{"compound": "Ti3TaAl4", "space_group": "C2/m", "method": "PBEsol", "E_form [eV/atom]": -0.37}
{"compound": "Ca4InGa2", "space_group": "R-3m", "method": "r²SCAN", "E_form [eV/atom]": -0.42}
{"compound": "orthorhombic Co₅Ir", "space_group": "Amm2, #38", "method": "r²SCAN", "E_form [eV/atom]": 0.04}
{"compound": "rhombohedral Mg₂CdZn₂O₅", "space_group": "R-3m, #166", "method": "PBEsol", "E_form [eV/atom]": -1.87}
{"compound": "orthorhombic Li₁₂BiSb₃", "space_group": "Imm2, #44", "method": "PBEsol", "E_form [eV/atom]": -0.62}
{"compound": "tetragonal TiMo₅Ge₂", "space_group": "P-4m2, #115", "method": "r²SCAN", "E_form [eV/atom]": -0.29}
{"compound": "Pb4S3Se", "space_group": "P21/m", "method": "MACE-MPA-0 (machine-learned potential)", "E_form [eV/atom]": -0.55}
{"compound": "rhombohedral Ba₆IrPdAg₂", "space_group": "R3, #146", "method": "r²SCAN", "E_form [eV/atom]": -0.25}
{"compound": "monoclinic Rb₂SBr₄I₂", "space_group": "C2/m, #12", "method": "MACE-MPA-0 (machine-learned potential)", "E_form [eV/atom]": -0.88}
{"compound": "LuWO4", "space_group": "P2/c", "method": "r²SCAN+U", "E_form [eV/atom]": -2.95}
{"compound": "cubic ZrNb₃N₄", "space_group": "Pm-3m, #221", "method": "r²SCAN", "E_form [eV/atom]": -1.31}
{"compound": "tetragonal Mg₃Pd₂Cu", "space_group": "P4/mmm, #123", "method": "r²SCAN", "E_form [eV/atom]": -0.50}
{"compound": "hexagonal Rb₂CdZnAs₂", "space_group": "P-6m2, #187", "method": "BEEF-vdW", "E_form [eV/atom]": -0.42}
{"compound": "CoSbTe", "space_group": "Pmn21", "method": "OFR2", "remark": "doubtful: it includes the strain energy of another functional's geometry", "E_form [eV/atom]": -0.28}
{"compound": "trigonal Cu₂SbS", "space_group": "P-3m1, #164", "method": "r²SCAN", "E_form [eV/atom]": 0.02}
{"compound": "orthorhombic FeVO₄", "space_group": "Cmmm, #65", "experimental value": "FeVO4 (P-1): formation enthalpy = -277.72 kcal/mol (298 K)", "method": "r²SCAN", "remark": "doubtful: the cell may not be fully relaxed", "E_form [eV/atom]": -2.04}
{"compound": "rhombohedral In₂PSb", "space_group": "R3m, #160", "method": "MACE-MPA-0+D3(BJ) (machine-learned potential)", "E_form [eV/atom]": -0.06}
{"compound": "monoclinic Li₅Si₂As₄", "space_group": "C2/m, #12", "method": "r²SCAN", "E_form [eV/atom]": -0.54}
{"compound": "tetragonal TiRhCu", "space_group": "I4mm, #107", "method": "r²SCAN", "E_form [eV/atom]": -0.52}
{"compound": "Ta2HfAl9", "space_group": "Fmmm", "method": "r²SCAN-L", "E_form [eV/atom]": -0.37}
{"compound": "orthorhombic Zr₂Zn₂Al", "space_group": "Cmmm, #65", "method": "r²SCAN", "E_form [eV/atom]": -0.43}
{"compound": "tetragonal Mg₃Sb₂", "space_group": "I-42d, #122", "experimental value": "Mg3Sb2 (P-3m1): formation enthalpy = -68 kcal/mol, or -0.59 eV/atom", "method": "r²SCAN", "E_form [eV/atom]": -0.51}
{"compound": "LaMnN3", "space_group": "P-1", "method": "r²SCAN", "E_form [eV/atom]": -0.87}
{"compound": "monoclinic Ga₂ZrI₄Br₂", "space_group": "C2/m, #12", "method": "r²SCAN+rVV10", "E_form [eV/atom]": -0.82}
{"compound": "rhombohedral Ti₂Os₃P₂", "space_group": "R3m, #160", "method": "r²SCAN-L", "E_form [eV/atom]": -0.43}
{"compound": "orthorhombic SrZrSe₃", "space_group": "Pnma, #62", "method": "r²SCAN+rVV10", "E_form [eV/atom]": -1.90}
{"compound": "tetragonal Nb₂MnPt₉", "space_group": "P4/mmm, #123", "method": "HSE06", "remark": "doubtful: it includes the strain energy of another functional's geometry", "E_form [eV/atom]": -0.76}
{"compound": "orthorhombic Na₂HgPb", "space_group": "Cmcm, #63", "method": "r²SCAN", "E_form [eV/atom]": -0.24}
{"compound": "monoclinic Ca₄Bi₃SbO₁₄", "space_group": "C2/m, #12", "method": "PBEsol", "E_form [eV/atom]": -1.90}
{"compound": "Na3Li3Mn2(CO3)2(PO4)2", "space_group": "P1", "method": "r²SCAN+U", "E_form [eV/atom]": -2.27}
{"compound": "half-Heusler CuMgSb", "space_group": "F-43m, #216", "method": "r²SCAN", "E_form [eV/atom]": -0.34}
{"compound": "hexagonal Zr₃RhPt₂Zn₃", "space_group": "P-62m, #189", "method": "r²SCAN", "E_form [eV/atom]": -0.82}